## PbGe$_3$Te$_4$ [No. 160]
r²SCAN+rVV10 results
unit cell volume (hexagonal axes, 24 atoms): 721.7 Å³

## InGa3Se2S2 [P3m1]
PET-OMat-S+D3(BJ) (machine-learned potential) results
unit cell volume (8 atoms): 193.5 Å³

## Li$_6$TeO$_6$ [No. 148]
PBE results
volume of the unit cell (hexagonal axes): 415.0 Å³
number of atoms in the cell: 39

## TaGe$_2$ [No. 62]
PET-OMAD-S (machine-learned potential) results
volume of the unit cell: 198.7 Å³
number of atoms in the cell: 12

## Ba2Zn3Al5 [Ibam]
r2SCAN results
unit-cell volume: 905.2 Å³
number of atoms in the cell: 40

## CaLuO$_2$(NO$_2$) [No. 35]
HSE06 results
unit cell volume (14 atoms): 202.3 Å³

## Mg3Cu2Cd2P4 [P-3m1]
r2SCAN results
volume of the unit cell: 193.1 Å³
number of atoms in the cell: 11

## cubic Zr$_3$N$_4$
PBE results
cell volume V: 312.2 Å³
number of atoms in the cell: 28

## La$_4$Ga$_2$N$_5$ [No. 12]
PBEsol results
unit cell volume (22 atoms): 377.6 Å³

## A15 V$_3$Al
r2SCAN results
volume of the conventional unit cell (8 atoms): 109.6 Å³

## ScSbO4 [I-4m2]
HSE06 results
conventional cell volume (Z = 2): 158.6 Å³
volume per atom: 13.22 Å³

## MgSnSe$_2$ [No. 166]
PBEsol results
conventional cell volume (hexagonal axes): 283.3 Å³
number of atoms in the cell: 12

## HfTa3Zn8 [P3m1]
MACE-MPA-0 (machine-learned potential) results
cell volume V: 182.7 Å³
number of formula units Z: 1

## hcp Gd
PBE results
unit-cell volume: 67.03 Å³
number of atoms in the cell: 2
volume per atom: 33.51 Å³

## Ta$_3$C$_2$ [No. 194]
PBEsol results
unit cell volume (Z = 2): 130.8 Å³

## HfZn$_5$ [No. 65]
HISS results
unit cell volume: 189.3 Å³
number of atoms in the cell: 12

## GeSi2C2 [R3m]
GFN1-xTB (tight binding) results
remark: doubtful: it relaxed to a cell whose proportions differ from the given one's by over 8%
unit-cell volume (hexagonal axes): 427.4 Å³
number of formula units Z: 6

## MnVN2 [R-3m]
PBE results
unit-cell volume (hexagonal axes): 104.8 Å³
number of formula units Z: 3
volume per atom: 8.734 Å³

## 1T-PdSe$_2$
LDA results
cell volume V (Z = 1): 56.33 Å³

## Mn$_3$Cu$_2$Cd$_3$ [No. 71]
r2SCAN results
unit cell volume: 262.0 Å³
number of formula units Z: 2

## Heusler TaRu$_2$Al
BLYP results
volume of the unit cell: 245.7 Å³
number of formula units Z: 4

## HfInSe [No. 129]
HSEsol+SOC results
volume of the unit cell (6 atoms): 124.0 Å³

## BaPtAu4 [Cmmm]
HSE06 results
unit cell volume (12 atoms): 259.2 Å³

## BaCuN [P42/mmc]
r²SCAN+rVV10 results
conventional cell volume: 115.3 Å³
number of formula units Z: 2